{"compound": "NiPO4", "space_group": "Pnma", "method": "r2SCAN+U", "phonon entropy Sph(50 K) [J/(mol K)]": 3.6, "phonon entropy Sph(100 K) [J/(mol K)]": 18.0, "phonon entropy Sph(200 K) [J/(mol K)]": 56.4, "phonon entropy Sph(298 K) [J/(mol K)]": 91.8, "phonon entropy Sph(600 K) [J/(mol K)]": 173.4, "phonon entropy Sph(1000 K) [J/(mol K)]": 244.2}
{"compound": "Li2YbSnO4", "space_group": "Imm2", "method": "r²SCAN", "energy above the hull (EAH) [meV atom⁻¹]": 164, "cohesive energy of the solid [eV atom⁻¹]": 4.74, "electronic DOS g(EF) [per eV per atom]": 0.44, "band value of the electronic specific heat coefficient [mJ/(mol K²)]": 8.32, "mass per unit volume [g cm⁻³]": 6.67, "formation energy per atom including spin-orbit coupling [eV atom⁻¹]": -2.272}
{"compound": "Y10Si6B", "space_group": "P-31m", "method": "r²SCAN", "energy above the hull (EAH) [meV atom⁻¹]": 65, "cohesive energy of the solid [eV atom⁻¹]": 5.15, "electronic DOS g(EF) [per eV per atom]": 0.44, "band value of the electronic specific heat coefficient [mJ/(mol K²)]": 17.7, "mass per unit volume [g cm⁻³]": 4.38}
{"compound": "vacancy-ordered double perovskite Cs2HfI6", "method": "r2SCAN+rVV10", "CV at 50 K [J/(mol K)]": 159.3, "CV at 100 K [J/(mol K)]": 201.6, "CV at 200 K [J/(mol K)]": 217.8, "CV at 298 K [J/(mol K)]": 221.4, "CV at 600 K [J/(mol K)]": 224.1, "CV at 1000 K [J/(mol K)]": 224.1}
{"compound": "VSCl", "space_group": "C2/m", "system": "-1.6% uniaxial deformation along [010]", "method": "PBEsol+DMFT", "Sommerfeld parameter γ [mJ/(mol K²)]": 11.838}
{"compound": "RhPtGe(110)", "space_group": "F-43m", "system": "t_film = 4.1 Å", "method": "PBEsol+DMFT", "Sommerfeld parameter γ [mJ/(mol K²)]": 8.784}
{"compound": "perovskite KMgF3", "space_group": "Pm-3m", "method": "GGA-PBEsol", "mean linear thermal expansivity at 300 K [10⁻⁶/K]": 18.47, "Grüneisen constant γ at 300 K": 1.429, "heat capacity at constant pressure (300 K) [J/(mol K)]": 110.60, "third-law entropy at 298.15 K [J/(mol K)]": 123.90, "measured": "Grüneisen parameter 1.6"}
{"compound": "PaTiTc2", "space_group": "Fm-3m", "method": "r2SCAN, harmonic", "ratio of upper to lower edge energy of the lowest-energy phonon gap with the r2SCAN meta-GGA (taken as 1 if gapless)": 1.26, "E_ZPE (r2SCAN) [meV atom⁻¹]": 25.3, "r2SCAN vibrational entropy at 298 K [J/(mol K)]": 153.2}
{"compound": "Pu(BH4)2", "space_group": "R-3m", "method": "r²SCAN", "CV at 50 K [J/(mol K)]": 23, "CV at 100 K [J/(mol K)]": 46, "CV at 200 K [J/(mol K)]": 86, "CV at 298 K [J/(mol K)]": 112, "CV at 600 K [J/(mol K)]": 173, "CV at 1000 K [J/(mol K)]": 217}
{"compound": "Ru4IrCoSi2", "space_group": "P-4m2", "method": "PBEsol+DMFT", "Sommerfeld parameter γ [mJ/(mol K²)]": 31.376}
{"compound": "Hf–Si–O–N glass (23.3 at.% Hf, 14.3 at.% Si, 36.8 at.% O and 25.6 at.% N)", "method": "r2SCAN+rVV10", "remark": "a learned potential made the glass", "vibrational entropy S_vib at 300 K [k_B per atom]": 2.09, "zero point energy EZP [meV atom⁻¹]": 82.8}
{"compound": "TiPt2Al5", "space_group": "P2/m", "method": "PBEsol+DMFT", "Sommerfeld parameter γ [mJ/(mol K²)]": 12.296}
{"compound": "SmZn2Al2", "space_group": "I4/mmm", "method": "r²SCAN", "energy above the hull (EAH) [meV atom⁻¹]": 0.0, "electronic DOS g(EF) [per eV per atom]": 0.26, "band value of the electronic specific heat coefficient [mJ/(mol K²)]": 3.10, "mass per unit volume [g cm⁻³]": 5.99}
{"compound": "Ta–Nb–Bi–O glass (16.7 at.% Ta, 8.9 at.% Nb, 4.2 at.% Bi and 70.2 at.% O)", "method": "r2SCAN+rVV10", "remark": "a learned potential made the glass", "vibrational entropy S_vib at 300 K [k_B per atom]": 2.54, "zero point energy EZP [meV atom⁻¹]": 69.5}
{"compound": "Ti2SnC MAX phase", "method": "PBEsol+DMFT at 600 K with a fixed double counting", "magnetic-ion character at the poorer band edge in DMFT, set to 0 if gapless or if a wide band determines the gap [%]": 0.00, "electronic heat capacity coefficient by DMFT [mJ/(mol K²)]": 4.660}
{"compound": "Sc4Cu2GaAl", "space_group": "R-3m", "method": "r²SCAN", "energy above the hull (EAH) [meV atom⁻¹]": 28, "cohesive energy of the solid [eV atom⁻¹]": 4.22, "electronic DOS g(EF) [per eV per atom]": 0.59, "band value of the electronic specific heat coefficient [mJ/(mol K²)]": 11.12, "mass per unit volume [g cm⁻³]": 4.61}
{"compound": "Si–Al–O glass (26.1 at.% Si, 8.7 at.% Al and 65.2 at.% O)", "method": "r2SCAN+rVV10", "remark": "a learned potential made the glass", "vibrational entropy S_vib at 300 K [k_B per atom]": 1.72, "zero point energy EZP [meV atom⁻¹]": 102}
{"compound": "Ba3FeSb2O6", "space_group": "C2/m", "method": "r2SCAN+U", "energy above the hull (EAH) [meV atom⁻¹]": 140, "electronic DOS g(EF) [per eV per atom]": 0.19, "band value of the electronic specific heat coefficient [mJ/(mol K²)]": 5.4, "mass per unit volume [g cm⁻³]": 6.42, "formation energy per atom including spin-orbit coupling [eV atom⁻¹]": -2.129}
{"compound": "K6PbSe4", "space_group": "P63mc", "method": "r2SCAN+rVV10, harmonic, at constant volume", "harmonic heat capacity at 298 K by r2SCAN [J/(mol K)]": 268}
{"compound": "Ba4N2F", "space_group": "R-3m", "method": "r2SCAN+rVV10", "energy above the hull (EAH) [meV atom⁻¹]": 0.0, "cohesive energy of the solid [eV atom⁻¹]": 4.20, "electronic DOS g(EF) [per eV per atom]": 0.33, "band value of the electronic specific heat coefficient [mJ/(mol K²)]": 5.39, "mass per unit volume [g cm⁻³]": 5.12}
{"compound": "ordered Mg2.5Zn0.5Au2", "space_group": "P4/mmm", "method": "r²SCAN", "energy above the hull (EAH) [meV atom⁻¹]": 23, "cohesive energy of the solid [eV atom⁻¹]": 2.88, "electronic DOS g(EF) [per eV per atom]": 0.26, "band value of the electronic specific heat coefficient [mJ/(mol K²)]": 3.10, "mass per unit volume [g cm⁻³]": 9.27, "formation energy per atom including spin-orbit coupling [eV atom⁻¹]": -0.513}
{"compound": "K2Cu5Te5", "space_group": "Cmcm", "method": "r2SCAN+rVV10", "energy above the hull (EAH) [meV atom⁻¹]": 0.0, "cohesive energy of the solid [eV atom⁻¹]": 3.34, "electronic DOS g(EF) [per eV per atom]": 0.19, "band value of the electronic specific heat coefficient [mJ/(mol K²)]": 5.3, "mass per unit volume [g cm⁻³]": 5.70, "formation energy per atom including spin-orbit coupling [eV atom⁻¹]": -0.419}
{"compound": "Ni5AuIn2", "space_group": "I4/mmm", "method": "PBEsol+DMFT", "Sommerfeld parameter γ [mJ/(mol K²)]": 32.016}
{"compound": "β-Si3N4", "method": "r2SCAN, harmonic, at constant volume", "harmonic heat capacity at 298 K by r2SCAN [J/(mol K)]": 91.0, "measured": "heat capacity 99.75 J/(mol K) (β, 300 K)"}